At the DFT-PBEsol level, La4Ni4Ge2AsP in Imm2 shows a cell volume of 477.3 Å³, a number of formula units Z of 2 and a volume per atom of 19.89 Å³. At the EAM (force field) level, Pt2NiAl3 in P-4m2, no. 115 shows a unit-cell volume (Z = 1) of 97.08 Å³ and a volume per atom of 16.18 Å³. According to SevenNet-0 (machine-learned potential), monoclinic HfO2 in P21/c has a unit-cell volume of 139.6 Å³ and a number of formula units Z of 4. At the DFT (r2SCAN) level, Sr2Co2CP2 in C2/m, no. 12 shows a unit cell volume of 243.7 Å³ and a number of formula units Z of 2. According to rev-vdW-DF2, Ge3AsP2 in C2/m, no. 12 has a unit cell volume (24 atoms) of 529.0 Å³. According to r²SCAN+rVV10, MgCdTe2 in P-4m2, no. 115 has a cell volume of 136.0 Å³ and a number of formula units Z of 1. According to DFT (r2SCAN), SrNiP2 in Cmcm, no. 63 has a cell volume V (Z = 4) of 280.5 Å³. According to r²SCAN+rVV10, ScNiGe in Pnma has a unit cell volume (Z = 4) of 183.0 Å³. According to DFT (r2SCAN), TmRhBi in P-62m, no. 189 has a cell volume (9 atoms) of 194.0 Å³. At the LAK level, TiMnRhGe in F-43m, no. 216 shows a volume of the conventional unit cell of 218.1 Å³ and a number of formula units Z of 4. At the optB88-vdW level, KC2S2 in I4/mmm, no. 139 shows a unit cell volume of 469.9 Å³ and a number of atoms in the cell of 20. At the r²SCAN+rVV10 level, Au4AtCl3 in Cmm2, no. 35 shows a volume of the unit cell of 424.2 Å³ and a number of atoms in the cell of 16. According to PET-OMAD-S (machine-learned potential), YNi3Al4 in Im-3m has a cell volume (Z = 2) of 236.3 Å³. At the DFT (LDA) level, Ba2SeH2 in I4/mmm, no. 139 shows a cell volume of 224.9 Å³, a number of formula units Z of 2 and a volume per atom of 22.49 Å³. According to DFT (r2SCAN), Ru2AgZn9 in P4/mmm, no. 123 has a unit cell volume (Z = 1) of 166.6 Å³ and a volume per atom of 13.88 Å³. According to DFT (r2SCAN), A15 Ta3Au has a cell volume V of 141.7 Å³, a number of formula units Z of 2 and a volume per atom of 17.72 Å³. According to PET-OMAD-S (machine-learned potential), SnGe in Imm2 has a cell volume of 341.6 Å³ and a number of formula units Z of 6. According to DFT (r2SCAN), In5AlN6 in P31m, no. 157 has a unit cell volume (12 atoms) of 175.4 Å³. At the DFT (r2SCAN) level, Ni4AlSi in C2/m shows a cell volume (Z = 2) of 131.2 Å³. At the DFT-PBE level, In2Si2O7 in C2/m shows a volume of the conventional unit cell of 275.0 Å³ and a number of formula units Z of 2. At the DFT (r2SCAN) level, Cd2TeS in R3m, no. 160 shows a volume of the conventional unit cell (hexagonal axes) of 361.1 Å³, a number of atoms in the cell of 12 and a volume per atom of 30.09 Å³. According to revTPSS, RuO2 in Pa-3 has a unit cell volume of 113.8 Å³, a number of atoms in the cell of 12 and a volume per atom of 9.480 Å³. According to r²SCAN+rVV10, double perovskite Sr2CaTeO6 has a unit cell volume (20 atoms) of 276.0 Å³ and a volume per atom of 13.80 Å³. At the DFT-PBEsol level, Li2NaPb in Fm-3m shows a conventional cell volume of 335.0 Å³ and a number of formula units Z of 4.